{"compound": "SrCaSi4", "space_group": "P-3m1", "method": "r²SCAN", "imaginary part of the interband dielectric function at 3 eV": 14, "imaginary part of the interband dielectric function at 5 eV": 9.2}
{"compound": "TaLuB₄", "space_group": "#71", "method": "r²SCAN", "mean atomic volume [Å³ per atom]": 9.8}
{"compound": "Al₄SiO₈", "space_group": "#12", "method": "r²SCAN", "conduction-band effective mass [m_0]": 0.42}
{"compound": "Bi₈Sn₂CuCo₉Zr₁₀", "space_group": "#81", "method": "r²SCAN", "formation energy from the elements [eV/atom]": -0.43}
{"compound": "In₂S₃", "space_group": "#148", "system": "T/K = 300", "method": "r²SCAN", "lattice contribution to the thermal conductivity along a within one grain of size 100 nm [W/mK]": 1.5, "κL ∥ b (within one 100 nm grain) [W/mK]": 1.5, "intragrain lattice thermal conductivity along c for a grain size of 100 nm [W/mK]": 1.2}
{"compound": "(0001)-oriented PtFe₃ surface", "space_group": "#166", "system": "3.4 Å thick film", "method": "MEAM (force field)", "remark": "doubtful", "specific surface energy [J/m^2]": 2.50}
{"compound": "Sc2Pt3Al", "space_group": "R-3m", "method": "r²SCAN", "unscreened Drude plasma energy [eV]": 4.52, "lowest principal unscreened plasma frequency [eV]": 3.31, "lowest volume plasmon energy Ep [eV]": 16.84, "solar absorptivity of the opaque material [%]": 41, "T_lum (film thickness 10 nm) [%]": 25, "width of the energy range where the principal components of Re ε differ in sign [eV]": 0.00}
{"compound": "Nb₂ScYGe₂", "space_group": "#99", "method": "r²SCAN", "imaginary part of the interband dielectric function at 3 eV": 18, "imaginary part of the interband dielectric function at 5 eV": 8.0}